First-principles data

According to r2SCAN+rVV10, LuSbI₆ (C2) has a mean Bader atomic volume of lutetium of 15.2 Å³, a mean Bader atomic volume of antimony of 22.7 Å³ and a mean Bader atomic volume of iodine of 48.4 Å³.

According to r2SCAN, the Gd-Ga compound Gd₅Ga₃ (P4/ncc) has a mean Bader atomic volume of gadolinium of 23.2 Å³ and a mean Bader atomic volume of gallium of 31.8 Å³.

According to r2SCAN, the Ca-Ni-Rh-Ga compound CaNiRhGa₂ (I-4m2) has a mean Bader atomic volume of calcium of 13.6 Å³, a mean Bader atomic volume of nickel of 15.8 Å³, a mean Bader atomic volume of rhodium of 21.2 Å³ and a mean Bader atomic volume of gallium of 17.9 Å³.

According to r2SCAN+rVV10, Li2HgGa2Br6 (P-1) has a mean Bader atomic volume of lithium of 4.3 Å³, a mean Bader atomic volume of mercury of 41.2 Å³, a mean Bader atomic volume of gallium of 16.9 Å³ and a mean Bader atomic volume of bromine of 40.4 Å³.

According to r2SCAN+rVV10, Rb₂Nb₂P₂S₁₁ (P2₁/m) has a mean Bader atomic volume of rubidium of 28.3 Å³, a mean Bader atomic volume of niobium of 12.6 Å³, a mean Bader atomic volume of phosphorus of 9.8 Å³ and a mean Bader atomic volume of sulfur of 29.8 Å³.

At the r2SCAN level, the Hf-Pd-Ga compound Hf₄Pd₇Ga₆ (Im-3m) shows a mean Bader atomic volume of hafnium of 14.2 Å³, a mean Bader atomic volume of palladium of 18.6 Å³ and a mean Bader atomic volume of gallium of 15.2 Å³.

According to r2SCAN, LaTi2Al20 (Fd-3m) has a mean Bader atomic volume of lanthanum of 21.4 Å³, a mean Bader atomic volume of titanium of 11.4 Å³ and a mean Bader atomic volume of aluminum of 17.5 Å³.

At the r2SCAN level, A15 Ti₃Ir shows a mean Bader atomic volume of titanium of 11.5 Å³ and a mean Bader atomic volume of iridium of 28.0 Å³.

According to r2SCAN+U, KIn₂PuI₆ (potassium indium plutonium iodide) (R3) has a mean Bader atomic volume of potassium of 23.4 Å³, a mean Bader atomic volume of indium of 34.4 Å³, a mean Bader atomic volume of plutonium of 23.3 Å³ and a mean Bader atomic volume of iodine of 55.5 Å³.

At the r2SCAN level, the Zr-Co-Ga compound Zr₄Co₇Ga₆ (Im-3m) shows a mean Bader atomic volume of zirconium of 13.7 Å³, a mean Bader atomic volume of cobalt of 14.3 Å³ and a mean Bader atomic volume of gallium of 15.7 Å³.

According to r2SCAN, VNi₁₄Ge (vanadium nickel germanide) (P4/mmm) has a mean Bader atomic volume of vanadium of 9.1 Å³, a mean Bader atomic volume of nickel of 10.8 Å³ and a mean Bader atomic volume of germanium of 12.2 Å³.

According to r2SCAN+U, CoP2O7 (P21) has a mean Bader atomic volume of phosphorus of 2.8 Å³.

At the r2SCAN level, LiScGe₂O₆ (P2₁/c) shows a mean Bader atomic volume of lithium of 3.3 Å³, a mean Bader atomic volume of scandium of 8.4 Å³, a mean Bader atomic volume of germanium of 7.7 Å³ and a mean Bader atomic volume of oxygen of 15.1 Å³.

According to r2SCAN, Mn9Au31 (P4/m) has a mean Bader atomic volume of manganese of 11.1 Å³ and a mean Bader atomic volume of gold of 18.7 Å³.

At the r2SCAN level, the Mg-Au-Zn compound Mg₄AuZn₃ (R-3m) shows a mean Bader atomic volume of magnesium of 6.1 Å³, a mean Bader atomic volume of gold of 34.9 Å³ and a mean Bader atomic volume of zinc of 26.4 Å³.

According to r2SCAN+U, GeVO₄ (I4₁md) has a mean Bader atomic volume of germanium of 6.0 Å³, a mean Bader atomic volume of vanadium of 6.8 Å³ and a mean Bader atomic volume of oxygen of 11.1 Å³.